At the r²SCAN level, Ba$_{3}$Ag$_{3}$AuIn$_{2}$ (Cm) shows a shortest Ag nearest-neighbour distance of 2.825 angstrom and a d$_{max}$ from Ag to its first coordination shell of 3.626 angstrom.